Simulation summary

With DFT (r2SCAN), we obtain for Y₂FeGaC (yttrium iron gallium carbide) (P4/mmm) a formation energy of -0.47 eV/atom.
Calculations on Ti₃Ta₂Mn₃ intermetallic (Immm) with DFT (r2SCAN) yield a formation energy of -0.04 eV/atom.
With MS2, we obtain for Ti₃CuN (titanium copper nitride) (P6₃/mmc) a formation energy of -0.72 eV/atom.
Calculations on Ta5Cu (Cmmm) with DFT (r2SCAN) yield a formation energy of 0.10 eV/atom.
Calculations on Na₂ScPuSe₄ (sodium scandium plutonium selenide) (P2/m) with r2SCAN+rVV10 yield a formation energy of -1.79 eV/atom.
With DFT (r2SCAN), we obtain for FeH3 (Pm-3m) a formation energy of 0.39 eV/atom.
Calculations on Ca₂RhCu₃Ge₄ (calcium rhodium copper germanide) (P4̄m2) with DFT (r2SCAN) yield a formation energy of -0.46 eV/atom.
Calculations on SrNbO2N (P4mm) with DFT (r2SCAN) yield a formation energy of -2.53 eV/atom.
When HfO2 (phase not stated) is measured, the formation enthalpy is -1113.7 kJ/mol, or -3.8476 eV/atom. Calculations on HfO2 (Pnma) with DFT (r2SCAN) yield a formation energy of -3.67 eV/atom.
With DFT (r2SCAN), we obtain for BaCaSi (barium calcium silicide) (P4/nmm) a formation energy of -0.54 eV/atom.
With MACE-MPA-0 (machine-learned potential), we obtain for MgAuAl₄ intermetallic (C2/m) a formation energy of -0.09 eV/atom.
With DFT (r2SCAN), we obtain for Y₆Sc₂Ag intermetallic (P4₂/mnm) a formation energy of 0.03 eV/atom.
With r2SCAN+U, we obtain for Rb2NaCu2F7 (I4/mmm) a formation energy of -2.43 eV/atom.
With DFT (r2SCAN), we obtain for YHfZr₄GeNbO₁₆ (P4̄2m) a formation energy of -3.42 eV/atom.
With r2SCAN+rVV10, we obtain for Na₂Zn₂Se₃ (sodium zinc selenide) (C2/c) a formation energy of -1.03 eV/atom.
Calculations on LaInO₃ (lanthanum indium oxide) (Imma) with DFT (r2SCAN) yield a formation energy of -2.77 eV/atom.